Within HSE06, TlBiMnBr6 (P-31c) is found to have a theoretical E_gap of 3.7 eV.